Calculated properties

When scandium titanium boride (ScTi2B6) in P6/mmm is calculated with r2SCAN, at 300 K with vibrations, the equilibrium volume at 300 K (r2SCAN + phonons) is 9.09 Å3/atom. We ran r2SCAN, at 300 K with vibrations on zirconium iridium nitride (Zr5Ir3N) in P6_3/mcm and found that its equilibrium volume at 300 K (r2SCAN + phonons) is 17.30 Å3/atom.